Calculated properties

compound & space group & method & result \\
\hline
CoTi(PO4)2 & P1 & r²SCAN+U shifted to the HSE06 gap & computed onset–gap separation (E_onset − E_gap) 0.21 eV; energy at which direct absorption first reaches 10 per micrometre 4.18 eV; direct absorption coefficient at 589 nm 0.00 per μm; limiting efficiency of a 0.5-micrometre-thick solar cell based on the direct absorption spectrum 7.1 % \\
Na4Y3USe8 & R-3m & r²SCAN+rVV10 shifted to the HSE06 gap & computed onset–gap separation (E_onset − E_gap) 0.02 eV; energy at which direct absorption first reaches 10 per micrometre 3.97 eV; direct absorption coefficient at 589 nm 4.0 per μm; limiting efficiency of a 0.5-micrometre-thick solar cell based on the direct absorption spectrum 30.3 % \\
BaIn2Te2Se2 & Cccm & r²SCAN+rVV10 shifted to the HSE06 gap & computed onset–gap separation (E_onset − E_gap) 0.46 eV; energy at which direct absorption first reaches 10 per micrometre 2.96 eV; direct absorption coefficient at 589 nm 0.00 per μm; limiting efficiency of a 0.5-micrometre-thick solar cell based on the direct absorption spectrum 7.2 % \\
GaAlTeS & P3m1 & r²SCAN shifted to the HSE06 gap + spin-orbit coupling & computed onset–gap separation (E_onset − E_gap) 0.58 eV; energy at which direct absorption first reaches 10 per micrometre 2.82 eV; direct absorption coefficient at 589 nm 1.3 per μm; limiting efficiency of a 0.5-micrometre-thick solar cell based on the direct absorption spectrum 18.7 % \\
C10H10O4 & P-1 & r²SCAN+rVV10 shifted to the HSE06 gap & computed onset–gap separation (E_onset − E_gap) 0.00 eV; energy at which direct absorption first reaches 10 per micrometre 2.64 eV; direct absorption coefficient at 589 nm 0.00 per μm; limiting efficiency of a 0.5-micrometre-thick solar cell based on the direct absorption spectrum 12.1 % \\
MoO(PO4) & Cc & r²SCAN+U shifted to the HSE06 gap & computed onset–gap separation (E_onset − E_gap) 1.01 eV; energy at which direct absorption first reaches 10 per micrometre 3.80 eV; direct absorption coefficient at 589 nm 0.00 per μm; limiting efficiency of a 0.5-micrometre-thick solar cell based on the direct absorption spectrum 6.2 % \\
InCr3Te3 & P6_3/m & r²SCAN shifted to the HSE06 gap & computed onset–gap separation (E_onset − E_gap) 0.20 eV; energy at which direct absorption first reaches 10 per micrometre 1.38 eV; direct absorption coefficient at 589 nm 22 per μm; limiting efficiency of a 0.5-micrometre-thick solar cell based on the direct absorption spectrum 24.8 % \\
CaAcPTe & R3m & r²SCAN+rVV10 shifted to the HSE06 gap & computed onset–gap separation (E_onset − E_gap) 0.56 eV; energy at which direct absorption first reaches 10 per micrometre 2.29 eV; direct absorption coefficient at 589 nm 0.00 per μm; limiting efficiency of a 0.5-micrometre-thick solar cell based on the direct absorption spectrum 13.5 % \\
Cd2TeO5 & C2/c & r²SCAN shifted to the HSE06 gap & computed onset–gap separation (E_onset − E_gap) 0.96 eV; energy at which direct absorption first reaches 10 per micrometre 3.93 eV; direct absorption coefficient at 589 nm 0.00 per μm; limiting efficiency of a 0.5-micrometre-thick solar cell based on the direct absorption spectrum 3.1 % \\
K3AgHf3S8 & R-3m & r²SCAN shifted to the HSE06 gap & computed onset–gap separation (E_onset − E_gap) 0.10 eV; energy at which direct absorption first reaches 10 per micrometre 2.57 eV; direct absorption coefficient at 589 nm 2.9 per μm; limiting efficiency of a 0.5-micrometre-thick solar cell based on the direct absorption spectrum 23.4 % \\
Cu3GaAl2Se6 & C2 & r²SCAN shifted to the HSE06 gap & computed onset–gap separation (E_onset − E_gap) 0.12 eV; energy at which direct absorption first reaches 10 per micrometre 2.89 eV; direct absorption coefficient at 589 nm 2.1 per μm; limiting efficiency of a 0.5-micrometre-thick solar cell based on the direct absorption spectrum 21.3 % \\
Ca2BiMnO6 & P2_1/m & r²SCAN+U shifted to the HSE06 gap & computed onset–gap separation (E_onset − E_gap) 0.38 eV; energy at which direct absorption first reaches 10 per micrometre 2.70 eV; limiting efficiency of a 0.5-micrometre-thick solar cell based on the direct absorption spectrum 17.9 % \\
AgCmS2 & P2_1/c & r²SCAN shifted to the HSE06 gap & computed onset–gap separation (E_onset − E_gap) 0.48 eV; energy at which direct absorption first reaches 10 per micrometre 2.79 eV; direct absorption coefficient at 589 nm 0.00 per μm; limiting efficiency of a 0.5-micrometre-thick solar cell based on the direct absorption spectrum 10.4 % \\
ZnCoSnO4 & Imma & r²SCAN+U shifted to the HSE06 gap & computed onset–gap separation (E_onset − E_gap) 1.30 eV; energy at which direct absorption first reaches 10 per micrometre 4.36 eV; direct absorption coefficient at 589 nm 0.00 per μm; limiting efficiency of a 0.5-micrometre-thick solar cell based on the direct absorption spectrum 2.2 % \\
Zn2Cr3O8 & P63mc & r²SCAN+U shifted to the HSE06 gap & computed onset–gap separation (E_onset − E_gap) 0.06 eV; energy at which direct absorption first reaches 10 per micrometre 2.02 eV; direct absorption coefficient at 589 nm 17 per μm; limiting efficiency of a 0.5-micrometre-thick solar cell based on the direct absorption spectrum 22.5 % \\